Simulation summary

With PW91, we obtain for A15 Ta3Si (space group Pm-3n) a volume of the conventional unit cell (Z = 2) of 134.6 Å³.